{"formula": "monoclinic AlCl3", "sg": "C2/m", "xc": "r²SCAN+D3(BJ)-ATM", "volume of the unit cell [Å³]": 357.8, "number of formula units Z": 4}
{"formula": "Mo", "sg": "Fm-3m", "xc": "GGA-PBE", "cell volume V [Å³]": 64.06, "number of atoms in the cell": 4, "volume per atom [Å³]": 16.02}
{"formula": "Au2Mg3", "sg": "R-3m", "xc": "r²SCAN", "unit cell volume (hexagonal axes) [Å³]": 299.6, "number of atoms in the cell": 15, "volume per atom [Å³]": 19.97}
{"formula": "monoclinic ordered In0.8Al0.2As0.4P0.4Sb0.2", "sg": "C2", "xc": "GGA-PBEsol", "unit-cell volume (20 atoms) [Å³]": 537.2}
{"formula": "monoclinic Mn2CaGeN4", "sg": "Pc", "xc": "r²SCAN", "unit-cell volume [Å³]": 202.6, "number of atoms in the cell": 16}
{"formula": "monoclinic Dy2SmRb3S6", "sg": "C2/m", "xc": "r²SCAN+rVV10", "unit cell volume (24 atoms) [Å³]": 654.7, "volume per atom [Å³]": 27.28}
{"formula": "rhombohedral Ga2AgLa", "sg": "R-3m", "xc": "HSE03", "unit cell volume (hexagonal axes) [Å³]": 274.1, "number of formula units Z": 3}
{"formula": "rhombohedral ordered Ga0.5Al0.5Sb", "sg": "R3m", "xc": "r²SCAN", "cell volume (hexagonal axes) [Å³]": 350.0, "number of atoms in the cell": 12}
{"formula": "tetragonal CuNiPtFe", "sg": "I-4m2", "xc": "GGA-PBEsol", "cell volume V (Z = 2) [Å³]": 97.36, "volume per atom [Å³]": 12.17}
{"formula": "monoclinic Bi4AsTe4Cl", "sg": "C2/m", "xc": "MACE-MPA-0+D3(BJ) (machine-learned potential)", "unit cell volume [Å³]": 633.3, "number of formula units Z": 2}
{"formula": "Cu4Ag2Al9", "sg": "C2", "xc": "EAM (force field)", "conventional cell volume (30 atoms) [Å³]": 466.4}
{"formula": "monoclinic NiPtGeSi", "sg": "P21/m", "xc": "r²SCAN", "volume of the conventional unit cell [Å³]": 114.0, "number of atoms in the cell": 8}
{"formula": "rhombohedral Al2GaRbBr8", "sg": "R-3", "xc": "r²SCAN+rVV10", "conventional cell volume (hexagonal axes) [Å³]": 1175, "number of formula units Z": 3}
{"formula": "trigonal Mo3Hf3C2N4", "sg": "P-3m1", "xc": "GGA-PBEsol", "volume of the unit cell [Å³]": 134.0, "number of formula units Z": 1, "volume per atom [Å³]": 11.16}
{"formula": "cubic PtGd4Mg", "sg": "F-43m", "xc": "PBE+U", "unit cell volume (Z = 16) [Å³]": 2775}
{"formula": "FeNiGe2O6", "sg": "R-3", "xc": "GGA-PBE", "remark": "not the ground state", "unit cell volume (hexagonal axes) [Å³]": 338.1, "number of formula units Z": 3}
{"formula": "orthorhombic Al3CuAg2", "sg": "Cmmm", "xc": "HSE12s", "unit cell volume [Å³]": 190.5, "number of formula units Z": 2}
{"formula": "CuGeP2", "sg": "Fdd2", "xc": "GGA-PBEsol", "unit-cell volume [Å³]": 593.2, "number of atoms in the cell": 32, "volume per atom [Å³]": 18.54}
{"formula": "orthorhombic Si3Se2S4", "sg": "Fdd2", "xc": "r²SCAN+rVV10", "unit-cell volume (Z = 8) [Å³]": 1778}
{"formula": "rhombohedral Ta7Ti", "sg": "R-3m", "xc": "r²SCAN", "volume of the unit cell (hexagonal axes, 48 atoms) [Å³]": 861.6}
{"formula": "tetragonal Be2BaAs2", "sg": "I4/mmm", "xc": "r²SCAN", "unit cell volume (10 atoms) [Å³]": 198.4, "volume per atom [Å³]": 19.84}
{"formula": "tetragonal InPtGe", "sg": "P4/nmm", "xc": "r²SCAN", "conventional cell volume (Z = 2) [Å³]": 119.6}
{"formula": "orthorhombic Cu2GeS3", "sg": "Imm2", "xc": "r²SCAN", "unit-cell volume [Å³]": 219.4, "number of formula units Z": 2, "volume per atom [Å³]": 18.29}
{"formula": "TiSn3O8", "sg": "Immm", "xc": "GGA-PBEsol", "volume of the conventional unit cell [Å³]": 281.5, "number of formula units Z": 2, "volume per atom [Å³]": 11.73}
{"formula": "triclinic SO3Cl5P", "sg": "P1", "xc": "r²SCAN+D4", "unit cell volume (Z = 1) [Å³]": 231.4, "volume per atom [Å³]": 23.14}
{"formula": "Lu2Ti2O7", "sg": "C2/m", "xc": "r²SCAN", "unit-cell volume [Å³]": 312.0, "number of formula units Z": 2}
{"formula": "monoclinic Au2SbS2", "sg": "C2/m", "xc": "r²SCAN+rVV10", "unit-cell volume [Å³]": 484.4, "number of atoms in the cell": 20}
{"formula": "trigonal Ca2O3H2", "sg": "P-3m1", "xc": "r²SCAN+rVV10", "cell volume [Å³]": 82.04, "number of atoms in the cell": 7}
{"formula": "orthorhombic Fe3MoLi4P4", "sg": "Amm2", "xc": "GGA-PBE", "cell volume V (Z = 2) [Å³]": 338.5}
{"formula": "monoclinic Co3MnB4", "sg": "Pm", "xc": "r²SCAN", "unit cell volume (8 atoms) [Å³]": 62.56}
{"formula": "triclinic InHg2KF8", "sg": "P-1", "xc": "r²SCAN", "unit cell volume [Å³]": 179.6, "number of formula units Z": 1, "volume per atom [Å³]": 14.97}
{"formula": "HfSnPtSe6", "sg": "P312", "xc": "r²SCAN+rVV10", "unit cell volume [Å³]": 227.7, "number of formula units Z": 1, "volume per atom [Å³]": 25.30}